DFT-LDA gives the (11-20) surface of Y2ScN3 (P-3m1) (6.7 Å film) a surface ionization potential of 3.40 eV.
HSE06 hybrid DFT predicts that PdZrF6(0001) (R-3, no. 148) (top layer a half layer of Pd, then 3 F, from the bulk band edges) has a surface ionization potential of 9.38 eV.
HSE06 hybrid DFT predicts that MgCd2Se2S(110) (Cmc21, no. 36) (top layer MgCdSeS, then MgCdSeS, from the bulk band edges) has a surface ionization potential of 6.63 eV.
r2SCAN meta-GGA gives the (11-20) facet of Ca4Al6O12(O2) (R3m, no. 160) a surface ionization potential of 4.88 eV.
DFT (PBEsol) predicts that alpha-LiNbWO6(100) (9.4 Å thick) has a surface ionization potential of 7.66 eV.
DFT-LDA predicts that Zn2NI(001) (Pnma, no. 62) (11.8 Å thick) has a surface ionization potential of 6.35 eV.
r2SCAN meta-GGA predicts that TlBaVO4(100) (Pnma, no. 62) (top layer Tl, then 3 O (out of VO3), V (out of VO3) and Ba2O2, from the bulk band edges) has a surface ionization potential of 6.51 eV.
r2SCAN meta-GGA predicts that TiTaO3N(101) (P21, no. 4) has a surface ionization potential of 6.21 eV.
HSE06 hybrid DFT predicts that wurtsalt ZnZrN2(11-20) (P3m1, no. 156) (8.2 Å thick) has a surface ionization potential of 4.85 eV.
HSE06 hybrid DFT predicts that the (010) surface of Ba5ZrN4F2 (Amm2) (ending in F over 2 Ba, from the bulk band edges) (remark: The ionisation energy lies outside the usual range, so it may be wrong) has a surface ionization potential of 1.75 eV.
HSE06 hybrid DFT predicts that ordered Ge0.3125Si0.6875(001) (Cm, no. 8) (top layer Si, then Si, Ge, Si, Si, Si, Si, Si and Si, from the bulk band edges) has a surface ionization potential of 5.02 eV.
HSE06 hybrid DFT predicts that Cu2BeSiTe4(001) (I-42m, no. 121) (top layer a half layer of Cu, then 2 Te, from the bulk band edges) has a surface ionization potential of 4.56 eV.
HSE06 hybrid DFT predicts that Cd3Te2Se(010) (Cc, no. 9) (top layer Cd2TeSe, then Cd2TeSe, from the bulk band edges) has a surface ionization potential of 5.89 eV.